Calculated properties

Ir$_{3}$P$_{3}$I$_{5}$Cl (space group P31m) / DFT-LDA / unit cell volume (12 atoms) 285.0 Å³